[r2SCAN] SeSi64 (P-43m): electronic DOS at the Fermi energy = 0.10 per eV per atom
[r2SCAN] Ca2LaPd9 (R-3m): electronic DOS at the Fermi energy = 0.59 per eV per atom
[r2SCAN] Ag3In5 (P63/mcm): electronic DOS at the Fermi energy = 0.30 per eV per atom
[r2SCAN+rVV10] Bi8Se7 (P-3m1): electronic DOS at the Fermi energy = 0.058 per eV per atom
[r2SCAN] OP3S4Sc8 (R-3m): electronic DOS at the Fermi energy = 0.38 per eV per atom
[r2SCAN] AgAl2Ca (R-3m): electronic DOS at the Fermi energy = 0.36 per eV per atom
[r2SCAN] HfNa2O6Re (I4/m): electronic DOS at the Fermi energy = 0.24 per eV per atom
[r2SCAN+rVV10] AgBaSe2 (P4/mmm): electronic DOS at the Fermi energy = 0.30 per eV per atom
[r2SCAN] Mg6AuIn (P4/mmm): electronic DOS at the Fermi energy = 0.33 per eV per atom
[r2SCAN] Cr3Na3Se8V (R-3m): electronic DOS at the Fermi energy = 0.27 per eV per atom
[r2SCAN] Pt9Sn2Y (P4/mmm): electronic DOS at the Fermi energy = 0.47 per eV per atom
[r2SCAN] CNi2RuZn (P4/mmm): electronic DOS at the Fermi energy = 0.16 per eV per atom
[r2SCAN] tetragonal dimanganese antimonide: electronic DOS at the Fermi energy = 0.53 per eV per atom
[r2SCAN] FeLaSi2 (P-1): electronic DOS at the Fermi energy = 0.42 per eV per atom
[r2SCAN] AlMnNiTi (F-43m): electronic DOS at the Fermi energy = 0.039 per eV per atom
[r2SCAN] C2SSbV4 (P-6m2): electronic DOS at the Fermi energy = 0.61 per eV per atom
[r2SCAN] Ag2In2Mg (Pmmn): electronic DOS at the Fermi energy = 0.27 per eV per atom
[r2SCAN] Ca3Rh4Sb4 (Immm): electronic DOS at the Fermi energy = 0.66 per eV per atom
[r2SCAN] B3CSc2 (Pmm2): electronic DOS at the Fermi energy = 0.22 per eV per atom
[r2SCAN] As5Ca3Ni6 (Pmmn): electronic DOS at the Fermi energy = 0.65 per eV per atom
[r2SCAN] Al3Ir2Rh (P4/mmm): electronic DOS at the Fermi energy = 0.21 per eV per atom
[r2SCAN] La7Rh5 (C2/m): electronic DOS at the Fermi energy = 0.62 per eV per atom
[r2SCAN] Cr4Ge5Sc2 (Ibam): electronic DOS at the Fermi energy = 0.43 per eV per atom
[r2SCAN] Cu2Si2Tm (I4/mmm): electronic DOS at the Fermi energy = 0.21 per eV per atom